Simulation summary

When rhombohedral Ga2Sr3O6 [R-3c] is calculated with HSE06, the volume of the conventional unit cell (hexagonal axes, 198 atoms) is 3200 Å³.
We ran PBE on tetragonal ferrous chloride (FeCl2) [P42/mnm] (remark: not the ground state) and found that its cell volume is 125.9 Å³ and its number of atoms in the cell is 6.
We ran EAM (force field) on tetragonal Co8PdMg3 [P-4m2] and found that its volume of the conventional unit cell is 169.3 Å³ and its number of atoms in the cell is 12.
When Ag3Cd3GaTe6 [R3] is calculated with r2SCAN+rVV10, the volume of the unit cell (hexagonal axes, 39 atoms) is 1178 Å³.
We ran PBEsol on orthorhombic ZnHf5 [Cmmm] and found that its cell volume V (Z = 2) is 241.0 Å³ and its volume per atom is 20.08 Å³.
We ran PET-MAD-S 1.6 (machine-learned potential) on monoclinic Sn2TiWS8 [C2/m] and found that its unit cell volume is 536.9 Å³ and its number of atoms in the cell is 24.
When orthorhombic Al3Cu [Pnma] is calculated with r²SCAN, the cell volume V (16 atoms) is 242.4 Å³.
When SrCa3Pd4 [P4/mmm] is calculated with r²SCAN, the unit cell volume is 180.9 Å³, the number of atoms in the cell is 8 and the volume per atom is 22.61 Å³.